| Compound | Symmetry | Functional | Result |
|---|---|---|---|
| La3AuC | C2/m, #12 | r²SCAN | normalized first moment of the occupied C 2p projected density of states about EF -1.77 eV |
| CeCo2As2 | I4/mmm, #139 | r²SCAN | normalized first moment of the occupied As 4s projected density of states about EF -12.26 eV; occupation n_4p per As atom 3.6; normalized first moment of the occupied As 4p projected density of states about EF -4.61 eV |
| LiTl3Mn2Br9 | P-3m1, #164 | r²SCAN+U+rVV10 | normalized first moment of the occupied Br 4p projected density of states about EF -2.02 eV |
| SrCuThSe4 | P21/m, #11 | r²SCAN+rVV10 | normalized first moment of the occupied Se 4p projected density of states about EF -3.29 eV |
| RbMnThS3 | Cmcm | r²SCAN+rVV10 | normalized first moment of the occupied Th 5f projected density of states about EF -3.21 eV; occupation n_3p per S atom 4.7; normalized first moment of the occupied S 3p projected density of states about EF -4.42 eV |
| LaAg5Se4 | Immm, #71 | r²SCAN | normalized first moment of the occupied Se 4p projected density of states about EF -3.13 eV |
| YNi6As4 | P-6m2, #187 | r²SCAN | normalized first moment of the occupied As 4p projected density of states about EF -5.03 eV |
| lautite (CuAsS) | Pnma | r²SCAN | normalized first moment of the occupied S 3p projected density of states about EF -4.85 eV |
| La2GaP | Cmcm, #63 | r²SCAN+rVV10 | normalized first moment of the occupied Ga 4p projected density of states about EF -1.40 eV; occupation n_3p per P atom 3.8; normalized first moment of the occupied P 3p projected density of states about EF -2.34 eV |
| Cu5Al2Te7 | C2, #5 | r²SCAN+rVV10 | normalized first moment of the occupied Te 5p projected density of states about EF -2.94 eV |
| CsMnP2S7 | C2 | r²SCAN+rVV10 | normalized first moment of the occupied S 3p projected density of states about EF -3.21 eV |
| PdInTe4 | C2/m, #12 | r²SCAN+rVV10 | normalized first moment of the occupied Te 5s projected density of states about EF -11.36 eV; occupation n_5p per Te atom 4.1; normalized first moment of the occupied Te 5p projected density of states about EF -3.05 eV |